{"compound": "Zn4CO", "space_group": "P1", "method": "DFT-r2SCAN", "conventional cell volume [Å³]": 658.1, "number of atoms in the cell": 48}